{"formula": "Pu2ClF4", "sg": "R-3m", "xc": "r2SCAN+U", "Re(ε) at 633 nm": 3.7, "imaginary part of the dielectric constant at a wavelength of 633 nm": 0.18}
{"formula": "Ag2MgGaTe4", "sg": "I-4", "xc": "r2SCAN+rVV10", "Re(ε) at 633 nm": 6.2, "imaginary part of the dielectric constant at a wavelength of 633 nm": 0.96}
{"formula": "Ba3Cu3Zn8", "sg": "Immm", "xc": "DFT-r2SCAN", "Re(ε) at 633 nm": -5.9, "imaginary part of the dielectric constant at a wavelength of 633 nm": 12}
{"formula": "PtSbP", "sg": "P2_1/c", "xc": "DFT-r2SCAN", "Re(ε) at 633 nm": 23, "imaginary part of the dielectric constant at a wavelength of 633 nm": 23}
{"formula": "BaSrZn2Si2", "sg": "P-3m1", "xc": "DFT-r2SCAN", "Re(ε) at 633 nm": 4.5, "imaginary part of the dielectric constant at a wavelength of 633 nm": 15}
{"formula": "Mg5Au6In", "sg": "Immm", "xc": "DFT-r2SCAN", "Re(ε) at 633 nm": -32, "imaginary part of the dielectric constant at a wavelength of 633 nm": 17}
{"formula": "BaPdGa", "sg": "Pbcm", "xc": "DFT-r2SCAN", "Re(ε) at 633 nm": -5.4, "imaginary part of the dielectric constant at a wavelength of 633 nm": 20}
{"formula": "La2Ir3CuGa4", "sg": "P-4m2", "xc": "DFT-r2SCAN", "Re(ε) at 633 nm": -0.16, "imaginary part of the dielectric constant at a wavelength of 633 nm": 17}
{"formula": "NiRhZnSn", "sg": "F-43m", "xc": "DFT-r2SCAN", "Re(ε) at 633 nm": -1.5, "imaginary part of the dielectric constant at a wavelength of 633 nm": 11}
{"formula": "Y12Cu6Ga", "sg": "Im-3", "xc": "DFT-r2SCAN", "Re(ε) at 633 nm": -2.1, "imaginary part of the dielectric constant at a wavelength of 633 nm": 15}
{"formula": "BaAu2SnSi", "sg": "P4/nmm", "xc": "DFT-r2SCAN", "Re(ε) at 633 nm": -1.8, "imaginary part of the dielectric constant at a wavelength of 633 nm": 13}
{"formula": "YbPt2", "sg": "Fd-3m", "xc": "DFT-r2SCAN", "Re(ε) at 633 nm": -2.9, "imaginary part of the dielectric constant at a wavelength of 633 nm": 16}
{"formula": "Ba2Pd2GaAl", "sg": "Ibam", "xc": "r2SCAN+rVV10", "Re(ε) at 633 nm": -7.2, "imaginary part of the dielectric constant at a wavelength of 633 nm": 15}
{"formula": "Nb14MoPd", "sg": "P4/mmm", "xc": "DFT-r2SCAN", "Re(ε) at 633 nm": -12, "imaginary part of the dielectric constant at a wavelength of 633 nm": 28}
{"formula": "Mg8Ni", "sg": "I4/mmm", "xc": "DFT-r2SCAN", "Re(ε) at 633 nm": -30, "imaginary part of the dielectric constant at a wavelength of 633 nm": 24}
{"formula": "Hf2MoAl3", "sg": "R-3m", "xc": "DFT-r2SCAN", "Re(ε) at 633 nm": -0.26, "imaginary part of the dielectric constant at a wavelength of 633 nm": 19}